[r²SCAN] tetragonal LaNi₂GaSi [No. 129]: unscreened plasma energy of the conduction electrons = 4.44 eV, lowest principal unscreened plasma frequency = 3.29 eV, energy of the lowest plasmon mode = 14.41 eV, plasmonic quality factor −ε1/ε2 at 633 nm = 0.25, opaque-surface solar absorptance α_sol = 40 %, luminous transmittance of a 10 nm thick film = 33 %
[r²SCAN] trigonal Sr₇Al₁₃ [No. 164]: unscreened plasma energy of the conduction electrons = 3.31 eV, lowest principal unscreened plasma frequency = 1.90 eV, energy of the lowest plasmon mode = 12.10 eV, plasmonic quality factor −ε1/ε2 at 633 nm = 0.07, opaque-surface solar absorptance α_sol = 39 %, luminous transmittance of a 10 nm thick film = 22 %
[r²SCAN] LaPtTl [P-62m]: unscreened plasma energy of the conduction electrons = 3.19 eV, lowest principal unscreened plasma frequency = 2.80 eV, energy of the lowest plasmon mode = 11.23 eV, plasmonic quality factor −ε1/ε2 at 633 nm = 0.34, opaque-surface solar absorptance α_sol = 44 %, luminous transmittance of a 10 nm thick film = 28 %
[r2SCAN+rVV10] monoclinic NiCo₂Se₆ [No. 12]: unscreened plasma energy of the conduction electrons = 2.97 eV, lowest principal unscreened plasma frequency = 1.91 eV, energy of the lowest plasmon mode = 21.00 eV, opaque-surface solar absorptance α_sol = 49 %, luminous transmittance of a 10 nm thick film = 27 %, spectral width of the hyperbolic regime = 0.00 eV
[r2SCAN+rVV10] orthorhombic Ba₂Zn₂Bi₃ [No. 63]: unscreened plasma energy of the conduction electrons = 3.06 eV, lowest principal unscreened plasma frequency = 0.73 eV, energy of the lowest plasmon mode = 11.27 eV, opaque-surface solar absorptance α_sol = 50 %, luminous transmittance of a 10 nm thick film = 23 %, spectral width of the hyperbolic regime = 0.22 eV
[r²SCAN] Ag2ZnGa3 [C2/m]: unscreened plasma energy of the conduction electrons = 7.89 eV, lowest principal unscreened plasma frequency = 6.62 eV, energy of the lowest plasmon mode = 12.05 eV, plasmonic quality factor −ε1/ε2 at 633 nm = 1.4, opaque-surface solar absorptance α_sol = 16 %, luminous transmittance of a 10 nm thick film = 17 %
[r2SCAN+rVV10] monoclinic CsRb₂HfBr₈ [No. 10]: unscreened plasma energy of the conduction electrons = 1.99 eV, lowest principal unscreened plasma frequency = 0.01 eV, energy of the lowest plasmon mode = 1.82 eV, threshold photon energy ħω_ib for interband absorption = 3.68 eV, energy width of the transparent range above the plasmon = 1.86 eV, opaque-surface solar absorptance α_sol = 77 %
[r²SCAN] tetragonal Sc₂Rh₅InB₂ [No. 127]: unscreened plasma energy of the conduction electrons = 2.61 eV, lowest principal unscreened plasma frequency = 2.07 eV, energy of the lowest plasmon mode = 13.38 eV, opaque-surface solar absorptance α_sol = 47 %, luminous transmittance of a 10 nm thick film = 24 %, spectral width of the hyperbolic regime = 0.00 eV
[r²SCAN] rhombohedral Y₈Ge₃PSe₄ [No. 166]: unscreened plasma energy of the conduction electrons = 2.83 eV, lowest principal unscreened plasma frequency = 2.74 eV, energy of the lowest plasmon mode = 15.95 eV, opaque-surface solar absorptance α_sol = 64 %, luminous transmittance of a 10 nm thick film = 44 %, spectral width of the hyperbolic regime = 0.00 eV
[r²SCAN] orthorhombic NbRh₂Zn [No. 59]: unscreened plasma energy of the conduction electrons = 4.26 eV, lowest principal unscreened plasma frequency = 3.30 eV, energy of the lowest plasmon mode = 14.29 eV, opaque-surface solar absorptance α_sol = 41 %, luminous transmittance of a 10 nm thick film = 14 %, spectral width of the hyperbolic regime = 0.00 eV
[r²SCAN] Pd5Au2Te [I4/mmm]: unscreened plasma energy of the conduction electrons = 4.61 eV, lowest principal unscreened plasma frequency = 4.53 eV, plasmonic quality factor −ε1/ε2 at 633 nm = 0.34, opaque-surface solar absorptance α_sol = 37 %, luminous transmittance of a 10 nm thick film = 23 %, spectral width of the hyperbolic regime = 0.00 eV
[r²SCAN] orthorhombic TiTa₆W₅ [No. 71]: unscreened plasma energy of the conduction electrons = 6.09 eV, lowest principal unscreened plasma frequency = 5.67 eV, energy of the lowest plasmon mode = 23.39 eV, plasmonic quality factor −ε1/ε2 at 633 nm = 0.08, opaque-surface solar absorptance α_sol = 36 %, luminous transmittance of a 10 nm thick film = 28 %
[r²SCAN] tetragonal Ir₂PdZn₉ [No. 123]: unscreened plasma energy of the conduction electrons = 5.80 eV, lowest principal unscreened plasma frequency = 4.86 eV, energy of the lowest plasmon mode = 14.91 eV, plasmonic quality factor −ε1/ε2 at 633 nm = 1.3, opaque-surface solar absorptance α_sol = 29 %, luminous transmittance of a 10 nm thick film = 44 %
[r²SCAN] monoclinic Zr₂BeAs [No. 11]: unscreened plasma energy of the conduction electrons = 3.76 eV, lowest principal unscreened plasma frequency = 2.67 eV, energy of the lowest plasmon mode = 18.41 eV, opaque-surface solar absorptance α_sol = 50 %, luminous transmittance of a 10 nm thick film = 29 %, spectral width of the hyperbolic regime = 0.00 eV
[r²SCAN] ScIrPtZn [F-43m]: unscreened plasma energy of the conduction electrons = 3.82 eV, energy of the lowest plasmon mode = 13.00 eV, plasmonic quality factor −ε1/ε2 at 633 nm = 0.44, opaque-surface solar absorptance α_sol = 37 %, luminous transmittance of a 10 nm thick film = 31 %, mean imaginary part of the interband dielectric function from 800 to 2500 nm = 57
[r²SCAN] monoclinic CaLa₂Au₈ [No. 12]: unscreened plasma energy of the conduction electrons = 3.43 eV, lowest principal unscreened plasma frequency = 2.89 eV, energy of the lowest plasmon mode = 10.74 eV, plasmonic quality factor −ε1/ε2 at 633 nm = 0.53, opaque-surface solar absorptance α_sol = 39 %, luminous transmittance of a 10 nm thick film = 36 %
[r²SCAN] hexagonal Sc₂Co₃Sn [No. 194]: unscreened plasma energy of the conduction electrons = 2.70 eV, lowest principal unscreened plasma frequency = 2.21 eV, energy of the lowest plasmon mode = 15.44 eV, plasmonic quality factor −ε1/ε2 at 633 nm = 0.12, opaque-surface solar absorptance α_sol = 42 %, luminous transmittance of a 10 nm thick film = 24 %
[r2SCAN+rVV10] CoRhSe4 [P2/m]: unscreened plasma energy of the conduction electrons = 4.16 eV, lowest principal unscreened plasma frequency = 3.26 eV, energy of the lowest plasmon mode = 21.51 eV, opaque-surface solar absorptance α_sol = 45 %, luminous transmittance of a 10 nm thick film = 26 %, spectral width of the hyperbolic regime = 0.00 eV
[r²SCAN] orthorhombic ordered Hf₀.₅Zr₀.₅Nb [No. 35]: unscreened plasma energy of the conduction electrons = 5.14 eV, lowest principal unscreened plasma frequency = 4.09 eV, energy of the lowest plasmon mode = 18.71 eV, plasmonic quality factor −ε1/ε2 at 633 nm = 0.68, opaque-surface solar absorptance α_sol = 31 %, luminous transmittance of a 10 nm thick film = 33 %
[r²SCAN] rhombohedral Ni₂PdSn₄ [No. 166]: unscreened plasma energy of the conduction electrons = 6.24 eV, lowest principal unscreened plasma frequency = 4.26 eV, energy of the lowest plasmon mode = 14.78 eV, opaque-surface solar absorptance α_sol = 36 %, luminous transmittance of a 10 nm thick film = 19 %, spectral width of the hyperbolic regime = 0.00 eV
[r²SCAN] tetragonal LaNi₂SbP [No. 129]: unscreened plasma energy of the conduction electrons = 3.44 eV, lowest principal unscreened plasma frequency = 2.34 eV, energy of the lowest plasmon mode = 16.00 eV, opaque-surface solar absorptance α_sol = 47 %, luminous transmittance of a 10 nm thick film = 30 %, spectral width of the hyperbolic regime = 0.00 eV
[r²SCAN] rhombohedral V₆Mo [No. 148]: unscreened plasma energy of the conduction electrons = 5.88 eV, lowest principal unscreened plasma frequency = 5.82 eV, energy of the lowest plasmon mode = 10.72 eV, opaque-surface solar absorptance α_sol = 35 %, luminous transmittance of a 10 nm thick film = 17 %, spectral width of the hyperbolic regime = 0.00 eV
[r²SCAN] hexagonal Sc₈Se [No. 189]: unscreened plasma energy of the conduction electrons = 2.43 eV, lowest principal unscreened plasma frequency = 1.55 eV, energy of the lowest plasmon mode = 10.68 eV, opaque-surface solar absorptance α_sol = 48 %, luminous transmittance of a 10 nm thick film = 24 %, spectral width of the hyperbolic regime = 0.02 eV
[r²SCAN] tetragonal Ba₂CuIn₇ [No. 115]: unscreened plasma energy of the conduction electrons = 4.04 eV, lowest principal unscreened plasma frequency = 2.88 eV, energy of the lowest plasmon mode = 10.63 eV, plasmonic quality factor −ε1/ε2 at 633 nm = 0.20, opaque-surface solar absorptance α_sol = 39 %, luminous transmittance of a 10 nm thick film = 21 %
[r²SCAN] tetragonal Co₄Ga [No. 87]: unscreened plasma energy of the conduction electrons = 6.59 eV, lowest principal unscreened plasma frequency = 6.49 eV, energy of the lowest plasmon mode = 18.35 eV, plasmonic quality factor −ε1/ε2 at 633 nm = 0.52, opaque-surface solar absorptance α_sol = 32 %, luminous transmittance of a 10 nm thick film = 26 %
[r²SCAN] tetragonal Co₂NiRh [No. 119]: unscreened plasma energy of the conduction electrons = 6.26 eV, plasmonic quality factor −ε1/ε2 at 633 nm = 0.29, opaque-surface solar absorptance α_sol = 30 %, luminous transmittance of a 10 nm thick film = 15 %, spectral width of the hyperbolic regime = 0.00 eV, mean imaginary part of the interband dielectric function from 800 to 2500 nm = 44
[r²SCAN] orthorhombic Ca₄In₃Si [No. 25]: unscreened plasma energy of the conduction electrons = 3.47 eV, lowest principal unscreened plasma frequency = 1.31 eV, energy of the lowest plasmon mode = 11.43 eV, opaque-surface solar absorptance α_sol = 48 %, luminous transmittance of a 10 nm thick film = 29 %, spectral width of the hyperbolic regime = 0.74 eV
[r²SCAN] tetragonal YMg₂Sn [No. 123]: unscreened plasma energy of the conduction electrons = 4.78 eV, lowest principal unscreened plasma frequency = 4.49 eV, energy of the lowest plasmon mode = 13.01 eV, opaque-surface solar absorptance α_sol = 44 %, luminous transmittance of a 10 nm thick film = 20 %, spectral width of the hyperbolic regime = 0.00 eV
[r²SCAN] MgAu5Zn [P4/mmm]: unscreened plasma energy of the conduction electrons = 7.66 eV, lowest principal unscreened plasma frequency = 7.08 eV, plasmonic quality factor −ε1/ε2 at 633 nm = 2.8, opaque-surface solar absorptance α_sol = 17 %, luminous transmittance of a 10 nm thick film = 40 %, spectral width of the hyperbolic regime = 0.00 eV
[r²SCAN] LaPdAuIn [R3m]: unscreened plasma energy of the conduction electrons = 5.04 eV, lowest principal unscreened plasma frequency = 3.68 eV, energy of the lowest plasmon mode = 11.25 eV, plasmonic quality factor −ε1/ε2 at 633 nm = 0.59, opaque-surface solar absorptance α_sol = 40 %, luminous transmittance of a 10 nm thick film = 47 %
[r²SCAN] CaAg [Pnma]: unscreened plasma energy of the conduction electrons = 4.50 eV, lowest principal unscreened plasma frequency = 3.81 eV, energy of the lowest plasmon mode = 9.71 eV, plasmonic quality factor −ε1/ε2 at 633 nm = 0.95, opaque-surface solar absorptance α_sol = 27 %, luminous transmittance of a 10 nm thick film = 43 %
[r²SCAN] tetragonal Sr₂MgAg₃In₄ [No. 115]: unscreened plasma energy of the conduction electrons = 5.55 eV, lowest principal unscreened plasma frequency = 4.73 eV, energy of the lowest plasmon mode = 10.25 eV, plasmonic quality factor −ε1/ε2 at 633 nm = 1.6, opaque-surface solar absorptance α_sol = 29 %, luminous transmittance of a 10 nm thick film = 49 %